Calculated properties

Ba2CrNbS6 [C2/m]
functional: r2SCAN
ΔEf: -1.64 eV/atom

ErBiO3 [R3c]
functional: HSE06
ΔEf: -2.40 eV/atom

Rb2CuVS4 [Fddd]
functional: BEEF-vdW
ΔEf: -1.08 eV/atom

TaNbW4 [C2/m]
functional: N12
remark: doubtful: it includes the strain energy of another functional's geometry
ΔEf: -0.09 eV/atom